Computed values

LaAu3As2 in C2/m by GGA-PBEsol -> unit cell volume 499.4 Å³, number of atoms in the cell 24
Ca1 Rh1 Si3 in I4mm, tetragonal by r²SCAN -> unit cell volume (10 atoms) 171.2 Å³, volume per atom 17.12 Å³
Mn4Fe2GaSn in Pmmm by GGA-PBEsol -> unit cell volume 99.47 Å³, number of atoms in the cell 8, volume per atom 12.43 Å³
Ge1 In4 O3 in I4/mmm, tetragonal by MACE-MPA-0 (machine-learned potential) -> unit cell volume (Z = 2) 274.8 Å³
Co1 O2 Zn1 in P-4m2, tetragonal by r2SCAN+U -> unit cell volume (4 atoms) 47.44 Å³
Cu2 F7 Tl3 in I4/mmm, tetragonal by r2SCAN+U -> unit cell volume 376.8 Å³, number of formula units Z 2
La2Zr2Cu2O in I4/mmm by r²SCAN -> unit cell volume 289.7 Å³, number of formula units Z 2
Li2TeI6 in P-31m by r2SCAN+rVV10 -> unit cell volume 314.6 Å³, number of formula units Z 1
Ca1 F2 in Fm-3m, cubic by LDA -> unit cell volume (12 atoms) 151.8 Å³, volume per atom 12.65 Å³
Ge2 O6 Sn1 Ti1 in P4/mmm, tetragonal by SevenNet-0 (machine-learned potential) -> unit cell volume 125.3 Å³, number of atoms in the cell 10, volume per atom 12.53 Å³
Ca1 O3 Zn2 in P3m1, trigonal by PET-OMat-S (machine-learned potential) -> unit cell volume 84.77 Å³, number of formula units Z 1
LuAlO3 in R32 by LDA -> unit cell volume (hexagonal axes) 321.4 Å³, number of formula units Z 6
La1 Nb3 O6 in P-62m, hexagonal by r²SCAN -> unit cell volume 136.2 Å³, number of atoms in the cell 10
Ag1 Au1 La1 Mg1 in R3m, rhombohedral by LDA -> unit cell volume (hexagonal axes) 265.9 Å³, number of atoms in the cell 12, volume per atom 22.16 Å³
SiH4 in I-43m by HSE06+D3 (remark: doubtful: two programs disagree under rev-vdW-DF2) -> unit cell volume 140.8 Å³, number of formula units Z 2
Ti6Co4Si3Ge3 in Amm2 by r²SCAN -> unit cell volume 443.8 Å³, number of atoms in the cell 32, volume per atom 13.87 Å³
Hf2ZrO3 in P-62m by r²SCAN -> unit cell volume (6 atoms) 75.24 Å³
Co3NCl2I in Pm by r2SCAN+rVV10 -> unit cell volume (7 atoms) 126.6 Å³, volume per atom 18.08 Å³
Co2 In1 Lu2 in P4/mbm, tetragonal by GGA-PBE -> unit cell volume (Z = 2) 188.9 Å³
C5 Hf2 Ta3 in R-3m, rhombohedral by SevenNet-l3i5 (machine-learned potential) -> unit cell volume (hexagonal axes, Z = 3) 351.9 Å³
15R-ZnS by GGA-PBE -> unit cell volume (hexagonal axes) 604.4 Å³, number of atoms in the cell 30
L12 Cu3Ag by EAM (force field) -> unit cell volume 54.16 Å³, number of formula units Z 1
Ga1 Ge1 In8 La6 in I4/m, tetragonal by PET-OMAD-S (machine-learned potential) -> unit cell volume 878.8 Å³, number of atoms in the cell 32
Mg4ZnCdO6 in C2/m by GGA-PBEsol -> unit cell volume 242.4 Å³, number of formula units Z 2
Mo7 Ru1 in P2/m, monoclinic by PET-OMat-S (machine-learned potential) -> unit cell volume 124.5 Å³, number of atoms in the cell 8, volume per atom 15.56 Å³
B1 Fe6 Ga2 in Pnnm, orthorhombic by revTPSS -> unit cell volume 199.3 Å³, number of atoms in the cell 18
Co3 Cu1 Ni4 in P2/m, monoclinic by SevenNet-l3i5 (machine-learned potential) -> unit cell volume (8 atoms) 87.33 Å³, volume per atom 10.92 Å³
Cs2 Pb1 S4 Zn2 in C2/m, monoclinic by r²SCAN -> unit cell volume 502.1 Å³, number of atoms in the cell 18, volume per atom 27.89 Å³
C1 Cs1 N1 in Pmmn, orthorhombic by r2SCAN+SOC -> unit cell volume 188.7 Å³, number of formula units Z 2, volume per atom 31.44 Å³
Cu3 Sb1 Se2 Te2 in C2, monoclinic by PET-OMAD-S (machine-learned potential) -> unit cell volume 393.7 Å³, number of atoms in the cell 16
Ba2 Nb1 O6 Sc1 in P4/mmm, tetragonal by GGA-PBEsol -> unit cell volume 139.0 Å³, number of formula units Z 1
Ta2 V3 W1 in R-3m, rhombohedral by HSE12s -> unit cell volume (hexagonal axes) 275.5 Å³, number of atoms in the cell 18, volume per atom 15.31 Å³